compound & space group & theory & result \\
\hline
VW2 & I4/mmm, No. 139 & r2SCAN & volume of the conventional unit cell 89.57 Å³; number of formula units Z 2; volume per atom 14.93 Å³ \\
Sc4InAl & P-6m2, No. 187 & r2SCAN+SOC & unit cell volume 133.0 Å³; number of formula units Z 1 \\
Cd3Be5Se4Te4 & R3m & PET-OMat-S (machine-learned potential) & unit cell volume (hexagonal axes) 1177 Å³; number of formula units Z 3 \\
TiNi4Al5 & P4/mmm & rSCAN & unit cell volume 125.4 Å³; number of atoms in the cell 10 \\
Na6H2Cl3F & Cm, No. 8 & HSE06 & unit-cell volume 440.6 Å³; number of formula units Z 2 \\
6H-Ba3Fe2WO9 & - & r2SCAN & cell volume 404.7 Å³; number of atoms in the cell 30 \\
rhombohedral boron nitride & - & GFN1-xTB (tight binding) & unit cell volume (hexagonal axes) 55.46 Å³; number of formula units Z 3; volume per atom 9.243 Å³ \\
RbLiWO4 & I-4, No. 82 & r2SCAN+D3(BJ)-ATM & conventional cell volume (14 atoms) 255.5 Å³ \\
P4S13 & P1, No. 1 & r2SCAN+D4 & volume of the conventional unit cell 508.0 Å³; number of atoms in the cell 17; volume per atom 29.88 Å³ \\
3R-zirconium dichloride & R3m, No. 160 & rVV10 & volume of the unit cell (hexagonal axes) 196.7 Å³; number of atoms in the cell 9; volume per atom 21.86 Å³ \\
ZnAlSbTe & Pmn21, No. 31 & r2SCAN+rVV10 & volume of the unit cell (8 atoms) 229.3 Å³; volume per atom 28.66 Å³ \\
gallium phosphide (GaP) & - & r2SCAN & unit cell volume (8 atoms) 162.0 Å³; volume per atom 20.25 Å³ \\
Mo2CuAl & I4/mmm, No. 139 & PET-OMAD-S (machine-learned potential) & cell volume (8 atoms) 113.6 Å³ \\
PtNi3 & I4/mmm & r2SCAN & cell volume 190.0 Å³; number of formula units Z 4 \\
trisodium phosphate (Na3PO4) & I-42m, No. 121 & HSE06 & cell volume 218.1 Å³; number of formula units Z 2 \\
MnCoPtNi & Pmmm, No. 47 & PBEsol & volume of the conventional unit cell 47.71 Å³; number of atoms in the cell 4; volume per atom 11.93 Å³ \\
C15 TaV2 & Fd-3m & PBEsol & unit-cell volume 350.5 Å³; number of formula units Z 8 \\
InAl5Sb6 & P31m, No. 157 & PBE & unit cell volume (12 atoms) 373.8 Å³ \\
Sc4SbTe3 & Pmm2 & PBEsol & unit cell volume 198.2 Å³; number of atoms in the cell 8 \\
ThScIr2 & Fm-3m, No. 225 & r2SCAN & unit cell volume (Z = 4) 321.3 Å³ \\
ordered Zr0.5Ti0.5O2 & Pc, No. 7 & PET-OMAD-S (machine-learned potential) & unit-cell volume (12 atoms) 129.9 Å³ \\
KMgCuSe2 & P2/c, No. 13 & r2SCAN+SOC & unit-cell volume (10 atoms) 263.9 Å³ \\
In3GaTe2SeS & Cm, No. 8 & rev-vdW-DF2 & unit cell volume 495.8 Å³; number of formula units Z 2 \\
LaCo2Ge2 & I4/mmm, No. 139 & HSE06 & unit cell volume (Z = 2) 167.5 Å³ \\
rock salt silver chloride & - & PBEsol & unit cell volume 161.4 Å³; number of atoms in the cell 8 \\
In5GaSb6 & C222, No. 21 & PBEsol & cell volume V (Z = 2) 805.8 Å³ \\
La2YLuO6 & Pm & PBE & cell volume V 150.4 Å³; number of formula units Z 1 \\
Ni4ZnO8 & R-3m, No. 166 & PBEsol & cell volume V (hexagonal axes) 404.6 Å³; number of atoms in the cell 39 \\
strontium hexaferrite (SrFe12O19) & P63/mmc, No. 194 & BLYP & conventional cell volume 689.3 Å³; number of formula units Z 2; volume per atom 10.77 Å³ \\
LaIrSbO & P4/nmm, No. 129 & r2SCAN & volume of the conventional unit cell (Z = 2) 160.8 Å³; volume per atom 20.10 Å³ \\
Cs36TlBr39 & Pmm2, No. 25 & r2SCAN+rVV10 & conventional cell volume 3099 Å³; number of formula units Z 1 \\
Al3MoO6 & P21/m & r2SCAN+U & cell volume V (Z = 2) 207.2 Å³ \\